Simulation summary

DFT (r2SCAN) run on Co₆In₂Sc₃Zn [C2/m] finished: cell volume (24 atoms) = 337.2 Å³
MACE-MPA-0 (machine-learned potential) run on In3GaPAs3 [R3m] finished: volume of the unit cell (hexagonal axes) = 662.1 Å³, number of formula units Z = 3
HSEsol run on Bi₄Ga₄InP [R3m] finished: volume of the unit cell (hexagonal axes, Z = 3) = 893.9 Å³
PBE+D3(BJ) run on Ga₃InS₄ [P3m1] finished: cell volume = 181.7 Å³, number of atoms in the cell = 8, volume per atom = 22.71 Å³